Calculated properties

Pt2AuZn4 (Cmmm) was studied in r2SCAN, where its unit cell volume equals 221.5 Å³ and its number of atoms in the cell equals 14.

Ba3Pd4P4 (C2/m, no. 12) was studied in r2SCAN, where its conventional cell volume (Z = 2) equals 479.2 Å³ and its volume per atom equals 21.78 Å³.

ScWO4 (Cmmm) was studied in HSE06, where its volume of the conventional unit cell equals 137.9 Å³, its number of formula units Z equals 2 and its volume per atom equals 11.50 Å³.

Within EAM (force field), Pt3NiCu8 (Pmmm) is found to have a cell volume V of 141.2 Å³ and a number of atoms in the cell of 12.

UGaGe (Cc) was studied in r2SCAN, where its volume of the conventional unit cell equals 258.4 Å³ and its number of formula units Z equals 4.

Within r2SCAN, YLu3Zr2P6 (Amm2) is found to have a unit cell volume (24 atoms) of 486.6 Å³.

Within r2SCAN+D3(BJ), C2H12Ga2N2 (P21/c) is found to have a unit cell volume of 337.5 Å³, a number of atoms in the cell of 36 and a volume per atom of 9.376 Å³.

YAgSe2 (C2, no. 5) was studied in PET-OMAD-S (machine-learned potential), where its unit-cell volume equals 191.6 Å³ and its number of formula units Z equals 2.

Co2NiIn (I4/mmm, no. 139) was studied in rVV10, where its volume of the unit cell equals 107.3 Å³ and its number of atoms in the cell equals 8.

Within r2SCAN, Ag2HgAuF8 (P-1, no. 2) is found to have a unit cell volume of 176.3 Å³, a number of atoms in the cell of 12 and a volume per atom of 14.69 Å³.

Within HSEsol, Ca6CuPd2Au3 (Cmmm, no. 65) is found to have a volume of the conventional unit cell (Z = 2) of 539.2 Å³.

Within PBEsol, In2GaAlN4 (P3m1, no. 156) is found to have a unit-cell volume of 105.2 Å³ and a number of formula units Z of 1.

BiSbTe2 (P3m1) was studied in PET-OMat-S+D3(BJ) (machine-learned potential), where its volume of the conventional unit cell equals 391.2 Å³ and its number of formula units Z equals 3.

Nb4CN (P-3m1, no. 164) was studied in BEEF-vdW, where its unit cell volume equals 83.90 Å³ and its number of atoms in the cell equals 6.

Mg2Hf2As3P (Pm) was studied in PBEsol, where its unit cell volume equals 156.8 Å³ and its number of formula units Z equals 1.

Within r2SCAN+rVV10, V2ZnAl2C (P6_3/mmc, no. 194) is found to have a unit cell volume of 156.4 Å³ and a number of atoms in the cell of 12.

Within r2SCAN, Na2Te5 (C2/m) is found to have a cell volume V of 479.6 Å³ and a number of atoms in the cell of 14.

GdAg2TlS3 (Pnma, no. 62) was studied in PBE+U, where its conventional cell volume equals 659.4 Å³, its number of atoms in the cell equals 28 and its volume per atom equals 23.55 Å³.

Within r2SCAN, Ti8PbSi3N4 (R-3m) is found to have a unit cell volume (hexagonal axes) of 632.0 Å³, a number of atoms in the cell of 48 and a volume per atom of 13.17 Å³.

Within r2SCAN, cubic lithium antimonide is found to have a conventional cell volume (Z = 4) of 278.7 Å³.

Within optPBE-vdW, ordered CuInTe1.5S0.5 (C2, no. 5) is found to have a volume of the unit cell (16 atoms) of 466.2 Å³.

Au3NbTe4 (P-43m, no. 215) was studied in PBEsol, where its cell volume V equals 236.9 Å³ and its number of atoms in the cell equals 8.

Within r2SCAN, InGa3Sb3As (R3m) is found to have a cell volume (hexagonal axes) of 690.4 Å³, a number of formula units Z of 3 and a volume per atom of 28.76 Å³.

Ca2ZrIr4Ge3 (P-4m2, no. 115) was studied in r2SCAN, where its conventional cell volume equals 187.6 Å³ and its number of formula units Z equals 1.